Simulation summary

1. Cs₂Pr₂ZrSe₆ in No. 12: HSE06 (remark: 4f levels left out) theoretical Eg 2.3 eV
2. Ca2SeF2 in P-3m1: evGW0@r²SCAN theoretical Eg 4.9 eV